{"compound": "triclinic BaPbAl4O14B4", "space_group": "P-1", "method": "DFT-r2SCAN", "decomposition energy ΔEd (compound minus competing phases) [meV atom⁻¹]": 65}
{"compound": "Sb2Te3", "space_group": "Pnma", "system": "temperature: 600, carriers: electrons, doping: 19", "method": "AMSET, without screening, in r2SCAN with spin-orbit coupling", "n-type carrier mobility at 600 K computed with AMSET [cm2/V·s]": 64, "n-type Seebeck coefficient S (10¹⁹ cm⁻³, 600 K, AMSET) [μV K⁻¹]": -295}
{"compound": "orthorhombic AgAsF7 (001)", "space_group": "Pnma", "system": "2 F (out of AsF2) termination above F, As (out of AsF2) and F", "method": "DFT-r2SCAN", "site-projected magnetic moment of the outermost Ag atoms [μB]": 0.42}
{"compound": "alpha-quartz SiO2", "space_group": "P3221", "system": "vacancy of Si next to interstitial H", "method": "DFT-HSE06", "remark": "v_Si–H_i(-3) may not be converged; shallow levels aren't counted", "lowest stable charge state [e]": -3}
{"compound": "SrSiO2(OH)2", "space_group": "P212121", "system": "face: (1 0 0)", "method": "a search for surface states (r2SCAN)", "calculated surface band gap [eV]": 5.04}
{"compound": "ZrCu2Ge2", "space_group": "I4/mmm", "method": "DFT-r2SCAN", "occupation n_4p per Ge atom": 3.2, "germanium 4p band centre (filled states only, Fermi level at zero) [eV]": -4.43}
{"compound": "orthorhombic RhPt2ZnO6", "space_group": "Cmmm", "method": "DFT-r2SCAN", "remark": "metallic, and in good metals electrons carry most of the heat", "ratio of bulk modulus to shear modulus": 3.03, "longitudinal speed of sound [km/s]": 5.66, "shear sound velocity [km/s]": 2.71, "vm [km/s]": 3.05, "Debye temperature [K]": 407, "glass limit of κ_lat [W/m·K]": 1.2}
{"compound": "monoclinic MgAgBaF7", "space_group": "P2_1/c", "method": "DFT-r2SCAN", "E_above_hull [meV atom⁻¹]": 31, "cohesive energy of the solid [eV per atom]": 4.17, "ρ_calc [g/cm3]": 4.90}
{"compound": "tetragonal Tl2MgSc", "space_group": "P4/mmm", "method": "DFT-r2SCAN", "ΔHf [eV per atom]": -0.24}
{"compound": "monoclinic CrAgO2F2", "space_group": "P2_1/m", "system": "at 300 kelvin", "method": "r2SCAN+U", "frequency ω at which the normalized cumulative κL reaches 50% [cm^-1]": 61, "frequency ω at which the normalized cumulative κL reaches 90% [cm^-1]": 435}
{"compound": "tetragonal In4Mg3", "space_group": "I4/mmm", "method": "DFT-r2SCAN", "interband ε2 at 0.5 eV": 119, "interband ε2 at 0.75 eV": 80, "interband ε2 at 1 eV": 49, "interband ε2 at 1.25 eV": 58, "interband ε2 at 1.5 eV": 44, "interband ε2 at 2 eV": 17}
{"compound": "hexagonal Ir3Mn", "space_group": "P6_3/mmc", "method": "DFT-r2SCAN", "mean E_vac for a set of vacancies [eV]": 1.83}
{"compound": "CaRu3B2", "space_group": "P6/mmm", "method": "DFT-r2SCAN", "Ru quadrupolar coupling magnitude [MHz]": 105, "highest ν_NQR(Ru) [MHz]": 28.2, "electric field gradient Vzz at B [×10²¹ V/m²]": -0.13, "electric field gradient asymmetry η at the boron nucleus": 0.00, "B quadrupolar coupling magnitude [MHz]": 0.132, "highest ν_NQR(B) [MHz]": 0.066}
{"compound": "monoclinic CdAg4Si2S7", "space_group": "Cc", "system": "n-type carriers", "method": "r2SCAN with spin–orbit coupling", "300 K Seebeck coefficient when doped to 1e+18 carriers per cubic centimeter [μV K⁻¹]": -311, "300 K Seebeck coefficient when doped to 1e+19 carriers per cubic centimeter [μV K⁻¹]": -134, "300 K Seebeck coefficient when doped to 1e+20 carriers per cubic centimeter [μV K⁻¹]": -36}
{"compound": "orthorhombic CaK2Br4", "space_group": "Pbam", "method": "r2SCAN+rVV10", "magnetic moment [μ_B/atom]": 0.00}
{"compound": "cubic ZnS(100)/SrCeN2(10-14) heterojunction", "method": "r2SCAN+rVV10 with HSE06 band edges", "barrier height for holes going from the film to the substrate [eV]": -0.50, "barrier height for electrons going from the substrate to the film [eV]": 0.93}
{"compound": "cubic NH4BPO4F (110)", "space_group": "P2_13", "system": "H termination above H, a half layer of N2O2, 3 H and NH2BPO2F, from the bulk band edges", "method": "DFT-r2SCAN", "VBM depth below vacuum [eV]": 7.91}
{"compound": "rhombohedral CrCu2SbTe4", "space_group": "R-3m", "system": "superlattice period 2 + 2", "method": "PBEsol+DMFT", "calculated electronic band gap [eV]": 0.27}
{"compound": "MoRe2B6", "space_group": "R-3m", "method": "DFT-HSE06", "calculated electronic band gap [eV]": 0.00}
{"compound": "trigonal WTeSe", "space_group": "P-3m1", "system": "at 600 kelvin", "method": "r2SCAN+rVV10", "cubic force at classical thermal amplitudes (% of harmonic)": 19, "four-phonon share of heat-carrying phonon scattering in per cent": 5, "percent of lattice heat conduction due to interband phonon tunneling": 1}
{"compound": "C12H14CoN4O6", "space_group": "P-1", "method": "r2SCAN+rVV10", "occupation n_3d per Co atom": 7.2, "occupied Co 3d band center relative to the valence band maximum [eV]": -1.84, "occupation n_2p per C atom": 2.4, "occupied C 2p band center relative to the valence band maximum [eV]": -6.08, "occupation n_2p per O atom": 4.8, "occupied O 2p band center relative to the valence band maximum [eV]": -4.63}
{"compound": "Fm-3m Cu(100) on R-3 CaMgC2O6(10-14)", "method": "r2SCAN+rVV10", "shortest film–substrate distance [Å]": 2.18, "interfacial dipole shift [eV]": 0.98}
{"compound": "monoclinic MgSeO3·2H2O", "space_group": "P2_1/c", "method": "DFT-r2SCAN", "electron Fröhlich parameter αe": 4.44, "polaronic binding energy of a conduction electron [meV]": 338, "Frohlich coupling strength for holes": 6.82, "effective longitudinal optical phonon frequency [meV]": 72}
{"compound": "Bi(0001)/orthorhombic perovskite-type SrSnO3(001)", "method": "r2SCAN+rVV10 with HSE06 band edges", "n-type Schottky barrier height [eV]": 0.361}